First-principles data

crystal; space group; method; result
triclinic SnMnMg2O6; P-1, triclinic; r2SCAN+U+rVV10; "unit-cell volume 208.4 Å³; number of formula units Z 2; volume per atom 10.42 Å³"
tetragonal NbHfO4; P-4m2, tetragonal; MACE-MPA-0 (machine-learned potential); unit-cell volume (6 atoms) 66.34 Å³